First-principles data

According to r2SCAN+rVV10, amorphous Ge36Sb32Te32 (remark: a learned potential made the glass) has a S_vib(300 K) of 5.40 k_B per atom and a ZPE of 21.7 meV per atom.

According to r2SCAN, iron-zirconium-boron amorphous alloy (63 at.% Fe, 15 at.% Zr and 22 at.% B) (remark: a learned potential made the glass) has a S_vib(300 K) of 3.10 k_B per atom and a ZPE of 48.0 meV per atom.